First-principles data

compound; space group; case; observed; functional; remark; result
C15H9BF2O3; P-1; -; -; r2SCAN+rVV10 shifted to the HSE06 gap; -; "computed onset above band gap 0.34 eV; onset of direct absorption at 10 per μm 2.93 eV; direct absorption at 589 nm 0.00 per μm; efficiency of an ideal solar cell 0.5 μm thick by direct absorption 5.7 %"
Ag2SnSTe2; Cmc2_1; -; -; AM05; -; formation energy -0.1 eV per atom
HP-Bi2O3; -; (10-10) surface; -; the study of adsorption in HSE06 (starting from r2SCAN's structures); -; adsorption energy of OH by HSE06 1.60 eV
NaBrO4·H2O; C2/c; -; -; r2SCAN; -; electron effective mass 0.87 electron masses
KSn2Br5; I4/mcm; -; -; r2SCAN+rVV10; -; "electron density of states mass 1.0 m_e; effective density of conduction states at 300 K 2.7e+19 per cm³; distance to the next conduction band 0.36 eV; hole mass 1.8 m_e; hole density of states mass 4.0 m_e; effective density of valence states at 300 K 2e+20 per cm³"
1L-HfS2/Hf(0001); -; -; -; r2SCAN+rVV10 with HSE06 band edges; "the sheet didn't stay whole; this method failed a lab check: a barrier's change between two contacts, against spectra"; "electron barrier 0.493 eV; hole barrier 1.56 eV"
LaTbNBr3; C2/m; -; -; r2SCAN+rVV10; -; "nearest neighbours (Tb–N) 2.24 Å; nearest neighbours (La–N) 2.44 Å; nearest neighbours (Tb–Br) 2.92 Å; nearest neighbours (La–Br) 3.03 Å"
CaAg4Au; R3m; -; -; PBEsol; -; "density of states within about 0.4 eV of the Fermi level 0.391 states/eV per atom; shear modulus (Hill average) 31.50 GPa; Young's modulus (Hill average) 84.92 GPa; highest zone-centre vibration of the computed cell 249.4 cm⁻¹; energy of mixing from CaAu5 and CaAg5 in the F-43m structure -28.29 meV/atom; Poisson's ratio (Hill average) 0.348"
Sr3BiV3O12; C2/m; -; -; r2SCAN; -; "energy above hull 77 meV/atom; cohesive energy 5.68 eV/atom; density 5.01 g/cm³; formation energy with spin-orbit coupling -2.714 eV/atom"
GdTiGe; I4/mmm; -; -; r2SCAN; -; "resistivity times mean free path along worst axis 70.9 ×10⁻¹⁶ Ω m²; spin polarisation of current 69 %"
Sc6Ir2Ga; Immm; -; -; r2SCAN; -; computed band gap 0.0 eV
C18H16O5; Cc; -; -; r2SCAN+rVV10; -; "mean Bader basin volume (C) 9.4 Å³; mean Bader basin volume (H) 6.4 Å³; mean Bader basin volume (O) 15.6 Å³"
NbPd12Sn3; P4/mmm; -; -; r2SCAN; -; "states at the Fermi level per eV per atom of its element (Nb 4d) 0.46; states at the Fermi level per eV per atom of its element (Pd 4d) 0.12; states at the Fermi level per eV per atom of its element (Sn 5s) 0.007; states at the Fermi level per eV per atom of its element (Sn 5p) 0.28"
MgCN2; R-3m; -; -; r2SCAN with independent particles and HSE06's gap, at long wavelengths; -; "long-wave birefringence by independent particles 0.701; long-wave refractive index by independent particles 1.88"
AgCd2InS4; I-42m; -; -; TASK; -; hole mass (harmonic mean over directions) 0.581 m_e
Sc6NiIr5; Cmmm; -; -; r2SCAN; -; resistivity times mean free path along worst axis 27.6 ×10⁻¹⁶ Ω m²
GeC; P-6m2; -3% biaxial strain in the (0001) plane; -; r2SCAN; -; lowest optical phonon at the zone centre (negative if imaginary) 102.6 cm⁻¹
KAuO2; Pmmm; at 300 K; -; r2SCAN; -; "lattice thermal conductivity within one 100 nm grain (a) 22 W/(m K); lattice thermal conductivity within one 100 nm grain (b) 1.8 W/(m K); lattice thermal conductivity within one 100 nm grain (c) 1.9 W/(m K)"
Ca2AgGa4Al3; P-4m2; -; -; r2SCAN; -; density 4.53 g/cm³
CsWH2F8; P-1; -; -; HSE06; -; sizes of the largest moments within atomic spheres (W) 0.42 μB
Cs2Bi2MnS5; Pnma; -; -; r2SCAN+rVV10; -; electron effective mass 0.58 electron masses
CrSn2F11; Iba2; -; -; r2SCAN+U; -; "Curie temperature 0.83 K; mean field temperature 1.2 K; Curie Weiss temperature 1.2 K; magnon bandwidth 0.45 meV; spin wave stiffness 0.93 meV Å²; exchange stiffness 0.01 pJ/m"
LaScAu4Zn2; R-3m; -; -; r2SCAN; -; "unscreened plasma energy of free electrons 4.84 eV; least unscreened plasma energy over polarisations 3.21 eV; lowest plasmon 11.63 eV; plasmonic quality −ε1/ε2 at 633 nm 0.70; sunlight absorbed by an opaque piece 33 %; daylight through a 10 nm film 35 %"
Fr3PtO4; I4/mmm; -; -; r2SCAN; -; "mean Bader charge (Fr) 0.87 e; mean Bader charge (Pt) 1.38 e; mean Bader charge (O) -1.00 e"
Cs2PuI5Cl; I4mm; -; -; r2SCAN+rVV10; -; magnetisation 0.12 T
Y8Zn2In; C2/m; -; -; r2SCAN; -; "plasma frequency 2.04 eV; rms Fermi velocity 2.27 ×10⁵ m/s; resistivity times mean free path 29.6 ×10⁻¹⁶ Ω m²; lowest plasma frequency 1.54 eV; highest plasma frequency 2.48 eV; resistivity times mean free path along best axis 21.0 ×10⁻¹⁶ Ω m²"
tetragonal Nb4N3; -; -; NbN0.75 (alloy, γ, I4/mmm): density = 8.32 g/cm³ (pycnometric); PBEsol; -; "density 8.41 g/cm³; energy above competing phases 48 meV/atom; states at Fermi level 0.40 per eV per atom"
BiScSeTe2; R-3m; -; -; optPBE-vdW; -; formation energy -0.8 eV per atom
C3H7NO2; P-1; -; -; vdW-DF2; -; computed band gap 5.7 eV
ordered Hf2CSe0.5S0.5; P-6m2; -; -; r2SCAN; -; "interband ε2 (3 eV) 7.9; interband ε2 (5 eV) 7.8"
SrLaNiTaO6; Cm; (310) surface; -; r2SCAN+U; perhaps lowered by a distortion; surface energy 1.3 J/m²
LiZn2GaSe4; I-42m; -; -; PBEsol; without LO-TO splitting; highest zone-center phonon 367 cm⁻¹